Calculated properties

1. Nb5B6 (010)/MgTe2 (100) interface: r²SCAN+rVV10 with HSE06 band edges (remark: this method failed a lab check: a barrier's change between two metals on one substrate) n-type Schottky barrier height 0.19 eV, p-type Schottky barrier height 1.55 eV
2. Ru (10-10)/ZrSe2 monolayer: r²SCAN+rVV10 with HSE06 band edges (remark: the sheet didn't stay whole; this method failed a lab check: a barrier's change between two contacts, against spectra) n-type Schottky barrier height 0.465 eV, p-type Schottky barrier height 0.577 eV